DFT results

We ran r²SCAN+U on monoclinic BaCoSbO₅ in C2/c and found that its electrons per atom (filled shells, Ba 5p) is 5.9, its band centre from the valence band top (filled shells, Ba 5p) is -10.06 eV, its electrons per atom (filled shells, Co 3d) is 6.8, its band centre from the valence band top (filled shells, Co 3d) is -4.29 eV, its electrons per atom (filled shells, Sb 5s) is 0.7 and its band centre from the valence band top (filled shells, Sb 5s) is -8.24 eV.
When Zr3AgN in Cmcm is calculated with DFT-r2SCAN, the electrons per atom (filled shells, Zr 4d) is 2.9, the band centre from the Fermi level (filled shells, Zr 4d) is -2.04 eV, the electrons per atom (filled shells, Ag 4d) is 9.6, the band centre from the Fermi level (filled shells, Ag 4d) is -5.45 eV, the electrons per atom (filled shells, N 2p) is 4.1 and the band centre from the Fermi level (filled shells, N 2p) is -4.92 eV.
When tetragonal Ba₂Pd₄In₃Bi in P4̄m2 is calculated with DFT-r2SCAN, the electrons per atom (filled shells, In 5p) is 2.1, the band centre from the Fermi level (filled shells, In 5p) is -2.31 eV, the electrons per atom (filled shells, Bi 6s) is 1.7, the band centre from the Fermi level (filled shells, Bi 6s) is -11.07 eV, the electrons per atom (filled shells, Bi 6p) is 3.5 and the band centre from the Fermi level (filled shells, Bi 6p) is -2.85 eV.
We ran r²SCAN+U on cubic K₄Cu₃CdF₁₂ in Im3̄m and found that its electrons per atom (filled shells, K 3p) is 6.0, its band centre from the valence band top (filled shells, K 3p) is -12.17 eV, its electrons per atom (filled shells, Cu 3d) is 9.1, its band centre from the valence band top (filled shells, Cu 3d) is -3.96 eV, its electrons per atom (filled shells, Cd 4d) is 9.9 and its band centre from the valence band top (filled shells, Cd 4d) is -7.49 eV.
We ran DFT-r2SCAN on ScCoRhGa in F-43m and found that its electrons per atom (filled shells, Sc 3d) is 1.9, its band centre from the Fermi level (filled shells, Sc 3d) is -2.41 eV, its electrons per atom (filled shells, Co 3d) is 7.9, its band centre from the Fermi level (filled shells, Co 3d) is -1.61 eV, its electrons per atom (filled shells, Rh 4d) is 8.4 and its band centre from the Fermi level (filled shells, Rh 4d) is -2.76 eV.
We ran DFT-r2SCAN on tetragonal Sr₂IrPd₃Ge₄ in P4̄m2 and found that its electrons per atom (filled shells, Ge 4p) is 3.0 and its band centre from the Fermi level (filled shells, Ge 4p) is -3.32 eV.
We ran DFT-r2SCAN on Sr2Au3In4Ga in P-4m2 and found that its electrons per atom (filled shells, Au 5d) is 9.6, its band centre from the Fermi level (filled shells, Au 5d) is -4.83 eV, its electrons per atom (filled shells, In 5s) is 1.3, its band centre from the Fermi level (filled shells, In 5s) is -5.64 eV, its electrons per atom (filled shells, In 5p) is 2.4 and its band centre from the Fermi level (filled shells, In 5p) is -2.82 eV.
We ran r²SCAN+rVV10 on tetragonal In₂SnGeBr₆ in P4mm and found that its electrons per atom (filled shells, Ge 4s) is 1.9, its band centre from the valence band top (filled shells, Ge 4s) is -7.62 eV, its electrons per atom (filled shells, Ge 4p) is 1.7, its electrons per atom (filled shells, Br 4p) is 5.3 and its band centre from the valence band top (filled shells, Br 4p) is -3.78 eV.
When tetragonal Rh₂PdIn₃ in P4/mmm is calculated with DFT-r2SCAN, the electrons per atom (filled shells, Rh 4d) is 8.5, the band centre from the Fermi level (filled shells, Rh 4d) is -2.50 eV, the electrons per atom (filled shells, Pd 4d) is 9.4, the band centre from the Fermi level (filled shells, Pd 4d) is -3.42 eV, the electrons per atom (filled shells, In 5s) is 0.9 and the band centre from the Fermi level (filled shells, In 5s) is -6.99 eV.
When tetragonal Ti₂Fe₂RhIrGa₂ in P4̄m2 is calculated with DFT-r2SCAN, the electrons per atom (filled shells, Ir 5d) is 8.0, the band centre from the Fermi level (filled shells, Ir 5d) is -3.95 eV, the electrons per atom (filled shells, Ga 4s) is 1.2, the band centre from the Fermi level (filled shells, Ga 4s) is -8.04 eV, the electrons per atom (filled shells, Ga 4p) is 2.5 and the band centre from the Fermi level (filled shells, Ga 4p) is -4.14 eV.
We ran DFT-r2SCAN on cubic Th₁₁Ru₁₂C₁₈ in I4̄3m and found that its electrons per atom (filled shells, Th 6d) is 2.5, its band centre from the Fermi level (filled shells, Th 6d) is -3.36 eV, its electrons per atom (filled shells, Th 5f) is 0.6, its band centre from the Fermi level (filled shells, Th 5f) is -2.28 eV, its electrons per atom (filled shells, Ru 4d) is 7.0 and its band centre from the Fermi level (filled shells, Ru 4d) is -3.23 eV.
We ran DFT-r2SCAN on hexagonal Hf₃NiIr₂Al₃ in P6̄2m and found that its electrons per atom (filled shells, Al 3p) is 2.4 and its band centre from the Fermi level (filled shells, Al 3p) is -3.23 eV.